MgCd7Te8 [F-43m], Mg migration by the vacancy mechanism, charge: 2, path: the easiest by r²SCAN+rVV10 on a learned potential's paths -> migration barrier by its own sites alone 1.99 eV